compound, symmetry, system, theory, remark, result
magnesium orthosilicate, Cmc2₁, negative charge carriers (e⁻), r²SCAN + spin-orbit coupling, -, Seebeck coefficient α for a doping density of 1e+18/cm³ at 600 K -462 μV/K; Seebeck coefficient α for a doping density of 1e+19/cm³ at 600 K -268 μV/K; Seebeck coefficient α for a doping density of 1e+20/cm³ at 600 K -103 μV/K
Cu₄Al, P2₁3, negative charge carriers (e⁻), HSE06 + spin-orbit coupling, -, Seebeck coefficient α for a doping density of 1e+18/cm³ at 600 K 3 μV/K; Seebeck coefficient α for a doping density of 1e+19/cm³ at 600 K 3 μV/K; Seebeck coefficient α for a doping density of 1e+20/cm³ at 600 K 2 μV/K; Seebeck coefficient α for a doping density of 1e+21/cm³ at 600 K 2 μV/K
CuInSeS, Cc, electrons, r²SCAN + spin-orbit coupling, "The undoped crystal's own electrons and holes change the coefficient by 10 μV/K or more up to 10¹⁸ per cm³ at 600 K and up to 10¹⁹ at 900 K, and the second set's often at heavier doping and lower temperature too. Those values hang on the gap, and on giving electrons and holes the same relaxation time. r2SCAN usually makes a gap too narrow. HSE06 gives these bands a gap of 1.00 eV", Seebeck coefficient α for a doping density of 1e+18/cm³ at 600 K -165 μV/K; Seebeck coefficient α for a doping density of 1e+19/cm³ at 600 K -114 μV/K
Li₂CaHfF₈, I-4, negative charge carriers (e⁻), r²SCAN + spin-orbit coupling, "The electrons are so heavy that they may hop rather than move in bands, which the calculation assumes", Seebeck coefficient α for a doping density of 1e+18/cm³ at 600 K -821 μV/K; Seebeck coefficient α for a doping density of 1e+19/cm³ at 600 K -622 μV/K; Seebeck coefficient α for a doping density of 1e+20/cm³ at 600 K -424 μV/K; Seebeck coefficient α for a doping density of 1e+21/cm³ at 600 K -220 μV/K
thallium(I) perchlorate, Pnma, negative charge carriers (e⁻), r²SCAN + spin-orbit coupling, -, Seebeck coefficient α for a doping density of 1e+18/cm³ at 600 K -664 μV/K; Seebeck coefficient α for a doping density of 1e+19/cm³ at 600 K -466 μV/K; Seebeck coefficient α for a doping density of 1e+20/cm³ at 600 K -274 μV/K; Seebeck coefficient α for a doping density of 1e+21/cm³ at 600 K -110 μV/K
M-fergusonite samarium niobate, -, positive charge carriers (holes), r²SCAN + spin-orbit coupling, -, Seebeck coefficient α for a doping density of 1e+18/cm³ at 600 K 752 μV/K; Seebeck coefficient α for a doping density of 1e+19/cm³ at 600 K 554 μV/K; Seebeck coefficient α for a doping density of 1e+20/cm³ at 600 K 358 μV/K; Seebeck coefficient α for a doping density of 1e+21/cm³ at 600 K 178 μV/K
CuSi2P3, Cc, holes, r²SCAN + spin-orbit coupling, "The undoped crystal's own electrons and holes change the coefficient by 10 μV/K or more up to 10¹⁸ per cm³ at 600 K and up to 10¹⁹ at 900 K, and the second set's often at heavier doping and lower temperature too. Those values, of which some even have their sign reversed, hang on the gap, and on giving electrons and holes the same relaxation time. r2SCAN usually makes a gap too narrow. HSE06 gives these bands a gap of 0.98 eV", Seebeck coefficient α for a doping density of 1e+18/cm³ at 600 K 297 μV/K; Seebeck coefficient α for a doping density of 1e+19/cm³ at 600 K 422 μV/K; Seebeck coefficient α for a doping density of 1e+20/cm³ at 600 K 234 μV/K; Seebeck coefficient α for a doping density of 1e+21/cm³ at 600 K 65 μV/K
BiGa₂BO₆, C2/c, positive charge carriers (holes), r²SCAN + spin-orbit coupling, -, Seebeck coefficient α for a doping density of 1e+18/cm³ at 600 K 735 μV/K; Seebeck coefficient α for a doping density of 1e+19/cm³ at 600 K 536 μV/K; Seebeck coefficient α for a doping density of 1e+20/cm³ at 600 K 339 μV/K; Seebeck coefficient α for a doping density of 1e+21/cm³ at 600 K 147 μV/K
CsK₂Ho(PO₄)₂, P-3m1, positive charge carriers (holes), HSE06, "The holes are so heavy that they may hop rather than move in bands, which the calculation assumes", Seebeck coefficient α for a doping density of 1e+18/cm³ at 600 K 842 μV/K; Seebeck coefficient α for a doping density of 1e+19/cm³ at 600 K 644 μV/K; Seebeck coefficient α for a doping density of 1e+20/cm³ at 600 K 445 μV/K; Seebeck coefficient α for a doping density of 1e+21/cm³ at 600 K 246 μV/K
AgC₂O₂, P2₁/c, negative charge carriers (e⁻), r²SCAN + spin-orbit coupling, -, Seebeck coefficient α for a doping density of 1e+18/cm³ at 600 K -517 μV/K; Seebeck coefficient α for a doping density of 1e+19/cm³ at 600 K -320 μV/K; Seebeck coefficient α for a doping density of 1e+20/cm³ at 600 K -142 μV/K
γ′-GaSe, R-3m, holes, r²SCAN + spin-orbit coupling, -, Seebeck coefficient α for a doping density of 1e+18/cm³ at 600 K 519 μV/K; Seebeck coefficient α for a doping density of 1e+19/cm³ at 600 K 323 μV/K; Seebeck coefficient α for a doping density of 1e+20/cm³ at 600 K 145 μV/K; Seebeck coefficient α for a doping density of 1e+21/cm³ at 600 K 39 μV/K
AgZnVO₄, I-4, positive charge carriers (holes), r²SCAN + spin-orbit coupling, "The holes are so heavy that they may hop rather than move in bands, which the calculation assumes", Seebeck coefficient α for a doping density of 1e+18/cm³ at 600 K 870 μV/K; Seebeck coefficient α for a doping density of 1e+19/cm³ at 600 K 672 μV/K; Seebeck coefficient α for a doping density of 1e+20/cm³ at 600 K 473 μV/K; Seebeck coefficient α for a doping density of 1e+21/cm³ at 600 K 273 μV/K